DFT results

| crystal | symmetry | system | functional | result |
|---|---|---|---|---|
| stannite Cu₂MnSnS₄ | I4̄2m, no. 121 | at 300 kelvin | r²SCAN | wavenumber below which modes carry 50% of the heat in a polycrystal with 100 nm grains 48 cm^-1; wavenumber below which modes carry 90% of the heat in a polycrystal with 100 nm grains 104 cm^-1 |
| Cs-Au-Bi compound Cs₃Au₃Bi₂ | Ibam, no. 72 | - | r²SCAN | formation enthalpy -0.42 eV/atom |